Simulation summary

MgRhCuGa (Pmmm, no. 47)
functional: hybrid DFT (HSE06)
remark: doubtful: it relaxed to a cell whose proportions differ from the given one's by over 8%
volume of the conventional unit cell: 56.13 Å³
number of formula units Z: 1

ordered Rb<sub>0.5</sub>K<sub>0.5</sub>CaF<sub>3</sub> (Fm-3m, no. 225)
functional: DFT (r2SCAN)
volume of the conventional unit cell: 701.8 Å³
number of atoms in the cell: 40

CaBi<sub>2</sub>SeS<sub>3</sub> (R3m, no. 160)
functional: HSE06+D3
volume of the conventional unit cell (hexagonal axes, Z = 3): 522.1 Å³
volume per atom: 24.86 Å³

Sr3HfTiO7 (I4mm)
functional: DFT (PBEsol)
volume of the conventional unit cell: 328.1 Å³
number of atoms in the cell: 24
volume per atom: 13.67 Å³